PBEsol, with HSE06's band energies predicts that MgTe (F-43m) has a hole transport lifetime τ_tr of 19 fs, a hole mobility along the highest-mobility axis (full matrix elements) of 38 cm²/(V s), an absolute value of the Seebeck coefficient S at p = 10¹⁸ cm⁻³ (p-type, same model) of 490 μV K⁻¹, a hole density-of-states effective mass (HSE06 bands) of 1.42 m_0, a weighted electron mobility μ(m*_DOS/m_e)^(3/2) of 110 cm²/(V s) and a weighted hole mobility μ(m*_DOS/m_e)^(3/2) of 64 cm²/(V s).